La₃MgO in Pm3̄m, #221 | SCAN | volume of the conventional unit cell (5 atoms): 132.7 Å³ | volume per atom: 26.53 Å³
SnCd₂SiP₄ in I4̄, #82 | HSE06 | unit cell volume: 372.4 Å³ | number of formula units Z: 2
Na₃AgO₂ in R3̄m, #166 | MACE-MPA-0+D3(BJ) (machine-learned potential) | unit cell volume (hexagonal axes): 353.1 Å³ | number of atoms in the cell: 18
NbTa₃C₄ in Cmmm, #65 | r2SCAN | volume of the conventional unit cell (16 atoms): 178.6 Å³